| Compound | Space group | Theory | Result |
|---|---|---|---|
| tetragonal ZrPd₅Al₄ intermetallic | No. 123 | r2SCAN | site moments (Zr) 0.09 μB |
| FrCeS2 | P63/mmc | r²SCAN+rVV10 | site moments (Ce) 0.99 μB |
| monoclinic Tl₃CrSb₂Te₆ | No. 12 | r²SCAN+rVV10 | site moments (Cr) 3.20 μB; site moments (Sb) 0.04 μB |
| monoclinic FePd₆Ag₃ intermetallic | No. 11 | r2SCAN | site moments (Fe) 3.56 μB |